First-principles data

## Zr3Sn (Fm-3m)
DFT-PBE results
unit-cell volume (Z = 4): 356.2 Å³

## Nb7V (I4/mmm)
DFT-PBEsol results
unit cell volume (Z = 2): 271.5 Å³

## half-Heusler MgPtSn
hybrid DFT (HSE06) results
volume of the conventional unit cell: 249.8 Å³
number of atoms in the cell: 12

## CsCoCl3 (P6_3/mmc)
DFT-PBE results
unit cell volume (Z = 2): 281.1 Å³
volume per atom: 28.11 Å³

## rock-salt GeSe (Fm-3m)
rev-vdW-DF2 results
conventional cell volume: 179.3 Å³
number of formula units Z: 4

## BaMgAu (P4/nmm)
r²SCAN+rVV10+SOC results
remark: doubtful: it relaxed to a cell whose proportions differ from the given one's by over 8%
unit cell volume: 172.8 Å³
number of atoms in the cell: 6
volume per atom: 28.81 Å³

## Li2TlICl2 (I-42m)
PET-MAD-S 1.6 (machine-learned potential) results
cell volume V: 643.8 Å³
number of atoms in the cell: 24
volume per atom: 26.83 Å³

## KNaCdO2 (C2/m)
hybrid DFT (HSE06) results
volume of the conventional unit cell: 345.1 Å³
number of formula units Z: 4

## TaNbS4 (Pm)
r²SCAN+rVV10 results
unit cell volume (6 atoms): 118.3 Å³
volume per atom: 19.71 Å³

## Nb8TaW3 (C2/m)
DFT (r2SCAN) results
unit cell volume: 417.4 Å³
number of atoms in the cell: 24

## Ag2HgGeS2Se2 (Fmm2)
MACE-MPA-0+D3(BJ) (machine-learned potential) results
unit cell volume (32 atoms): 788.5 Å³

## Sc6Cu2Ga3Sn (I4mm)
hybrid DFT (HSE06) results
conventional cell volume: 455.7 Å³
number of atoms in the cell: 24